Calculated properties

According to HSE06 with spin–orbit coupling, holes in Na3AlAs2 (space group Ibam) has a Seebeck coefficient at 300 K and a carrier concentration of 1e+18 cm⁻³ of 642 μV/K, a Seebeck coefficient at 300 K and a carrier concentration of 1e+19 cm⁻³ of 444 μV/K, a Seebeck coefficient at 300 K and a carrier concentration of 1e+20 cm⁻³ of 255 μV/K and a Seebeck coefficient at 300 K and a carrier concentration of 1e+21 cm⁻³ of 93 μV/K. According to r2SCAN with spin–orbit coupling, Cs$_{2}$P$_{3}$ (space group Fmmm) (remark: The undoped crystal's own electrons and holes change the coefficient by 10 μV/K or more up to 10¹⁸ per cm³ at 900 K, and the second set's often at heavier doping and lower temperature too. Those values hang on the gap, and on giving electrons and holes the same relaxation time. r2SCAN usually makes a gap too narrow. HSE06 gives these bands a gap of 1.37 eV) has a Seebeck coefficient S of the undoped material at 600 K of -158 μV/K and a Seebeck coefficient S of the undoped material at 900 K of -120 μV/K.